Computed values

r²SCAN+D3(BJ) run on GaVO4 (F-43m) finished: lowest q = 0 optical phonon frequency ν_opt (minus sign if imaginary) = -67.50 cm-1, relative permittivity ε_r (electronic contribution, averaged over directions) = 2.602, directionally averaged long-wavelength refractive index = 1.613, birefringence Δn (n_e − n_o) = 0.000
DFT-PBEsol run on Cr4Ga (I4/m) finished: lowest q = 0 optical phonon frequency ν_opt (minus sign if imaginary) = 211.6 cm-1
DFT-r2SCAN run on NaAlPH (P6_3mc, hexagonal), 5 GPa finished: lowest q = 0 optical phonon frequency ν_opt (minus sign if imaginary) = 103.8 cm-1, relative permittivity ε_r (electronic contribution, averaged over directions) = 5.432, directionally averaged long-wavelength refractive index = 2.331, birefringence Δn (n_e − n_o) = -0.343
DFT-PBEsol run on Be6S5O (P31m, trigonal) finished: lowest q = 0 optical phonon frequency ν_opt (minus sign if imaginary) = 170.8 cm-1, relative permittivity ε_r (electronic contribution, averaged over directions) = 5.346, directionally averaged long-wavelength refractive index = 2.312, birefringence Δn (n_e − n_o) = 0.025
PET-OMat-S (machine-learned potential) run on MoRuNiAl (F-43m) finished: lowest q = 0 optical phonon frequency ν_opt (minus sign if imaginary) = 109.4 cm-1
DFT-r2SCAN run on BaCuGe3 (I4mm, tetragonal) finished: lowest q = 0 optical phonon frequency ν_opt (minus sign if imaginary) = 100.4 cm-1
DFT-r2SCAN run on CuPbAsO4 (P-1) finished: lowest q = 0 optical phonon frequency ν_opt (minus sign if imaginary) = 50.31 cm-1, relative permittivity ε_r (electronic contribution, averaged over directions) = 4.289, directionally averaged long-wavelength refractive index = 2.071
DFT-HSE06 run on MgAg2GeSe4 (I-4, tetragonal), uniaxial [100] strain of +1.6%, laterally clamped finished: lowest q = 0 optical phonon frequency ν_opt (minus sign if imaginary) = 29.23 cm-1
PET-OMat-S (machine-learned potential) run on NbWSi (Fmmm, orthorhombic) finished: lowest q = 0 optical phonon frequency ν_opt (minus sign if imaginary) = 107.0 cm-1
PET-MAD-S 1.6 (machine-learned potential) run on AgCuIn2S4 (I-4), at 4 GPa finished: lowest q = 0 optical phonon frequency ν_opt (minus sign if imaginary) = 25.95 cm-1
DFT-PBEsol run on FePd2Cu (P4/mmm, tetragonal), uniaxial strain ε = +1.5% along [001] finished: lowest q = 0 optical phonon frequency ν_opt (minus sign if imaginary) = 107.1 cm-1
DFT-HSE06 run on InAl2SbAs2 (Immm, orthorhombic) finished: lowest q = 0 optical phonon frequency ν_opt (minus sign if imaginary) = -149.3 cm-1
DFT-r2SCAN run on RbNaCd2P2 (P4mm, tetragonal) finished: lowest q = 0 optical phonon frequency ν_opt (minus sign if imaginary) = 69.22 cm-1
DFT-r2SCAN run on IrSe2 (P4_2/mnm, tetragonal) finished: lowest q = 0 optical phonon frequency ν_opt (minus sign if imaginary) = -92.61 cm-1
PET-OMat-S (machine-learned potential) run on RhCo7 (Fm-3m, cubic) finished: lowest q = 0 optical phonon frequency ν_opt (minus sign if imaginary) = 96.15 cm-1
DFT-r2SCAN run on RbMgSb (P4/nmm, tetragonal) finished: lowest q = 0 optical phonon frequency ν_opt (minus sign if imaginary) = 63.57 cm-1, relative permittivity ε_r (electronic contribution, averaged over directions) = 6.530, directionally averaged long-wavelength refractive index = 2.555